At the r²SCAN level, tetragonal FePt12Cu3 in P4/mmm shows a Fermi-level density of states of 0.87 per eV per atom. According to r²SCAN, hexagonal HoPtSn in P-62m has a Fermi-level density of states of 0.28 per eV per atom. According to r²SCAN, tetragonal Pd12CuSn3 in P4/mmm has a Fermi-level density of states of 0.75 per eV per atom. According to r2SCAN+rVV10, rhombohedral Y8SnAs3Te4 in R-3m has a Fermi-level density of states of 0.36 per eV per atom. According to r2SCAN+rVV10, monoclinic Tl3BiSn2Te6 in C2/m has a Fermi-level density of states of 0.51 per eV per atom. At the r²SCAN level, cubic MnRhIrGa in F-43m shows a Fermi-level density of states of 0.45 per eV per atom. According to r²SCAN, tetragonal NbCuGeSi in P4/nmm has a Fermi-level density of states of 0.20 per eV per atom. According to r2SCAN+rVV10, Ce4FeBi2 in I4/mmm has a Fermi-level density of states of 0.82 per eV per atom. According to r²SCAN, triclinic PbAcAg2F8 in P-1 has a Fermi-level density of states of 0.70 per eV per atom. At the r²SCAN level, monoclinic CrFeB in C2/m shows a Fermi-level density of states of 0.51 per eV per atom. At the r²SCAN level, rhombohedral Ta3V8Al in R3m shows a Fermi-level density of states of 1.04 per eV per atom. According to r²SCAN, cubic Ta6PtGa in Pm-3 has a Fermi-level density of states of 1.20 per eV per atom.